Simulation summary

trigonal NbFe$_{2}$C$_{2}$ (P$\bar{3}$m1, no. 164) was studied in r2SCAN, where its unit cell volume (5 atoms) equals 50.55 Å³ and its volume per atom equals 10.11 Å³.